First-principles data

At the DFT (r2SCAN) level, Ti3Ge2 (space group P4/mbm) shows a cell volume V of 160.3 Å³ and a number of formula units Z of 2.

At the SevenNet-0+D3(BJ) (machine-learned potential) level, GeSiO$_4$ (space group P2$_1$) shows a cell volume V of 182.6 Å³ and a number of formula units Z of 2.

At the DFT (PBEsol) level, AgGa$_2$Al$_3$ (space group C2/m) shows a cell volume V (Z = 4) of 398.6 Å³.

According to PET-OMat-S (machine-learned potential), FeCdGa$_5$ (space group Ama2) has a cell volume V (Z = 4) of 469.4 Å³.

At the DFT (PBE) level, SnSiO$_4$ (space group P2) shows a cell volume V of 278.4 Å³ and a number of formula units Z of 3.

At the DFT (r2SCAN) level, La$_2$Ni$_2$O$_3$N (space group Fmmm) shows a cell volume V (32 atoms) of 419.4 Å³.

According to DFT (PBE), zinc-blende InSb (space group F-43m) has a cell volume V (Z = 4) of 292.2 Å³ and a volume per atom of 36.53 Å³.

At the DFT (r2SCAN) level, Hf$_2$ZrC$_2$N (space group Cm) shows a cell volume V (24 atoms) of 296.6 Å³.

According to r²SCAN+U, NaBiCu$_2$F$_8$ (space group I422) has a cell volume V of 306.7 Å³, a number of atoms in the cell of 24 and a volume per atom of 12.78 Å³.

At the PET-OMat-S (machine-learned potential) level, TaVS$_5$ (space group Pm) shows a cell volume V (7 atoms) of 152.1 Å³.

According to DFT (r2SCAN), CuMn$_2$GeO$_6$ (space group R3) has a cell volume V (hexagonal axes) of 298.5 Å³, a number of atoms in the cell of 30 and a volume per atom of 9.950 Å³.

At the DFT (PBEsol) level, CoNiSi (space group Pnma) shows a cell volume V (12 atoms) of 126.2 Å³.

At the hybrid DFT (HSE06) level, Ag$_3$VSSe$_3$ (space group R3m) shows a cell volume V (hexagonal axes) of 712.7 Å³ and a number of atoms in the cell of 24.

According to DFT (r2SCAN), CdClF (space group R$\bar{3}$m) has a cell volume V (hexagonal axes, Z = 6) of 345.6 Å³.

According to r²SCAN+rVV10, KTl$_2$BrF$_2$ (space group P2$_1$/m) has a cell volume V of 302.9 Å³ and a number of formula units Z of 2.

At the hybrid DFT (HSE06) level, RbIrS$_2$ (space group P6$_3$/mmc) shows a cell volume V of 167.3 Å³, a number of formula units Z of 2 and a volume per atom of 20.92 Å³.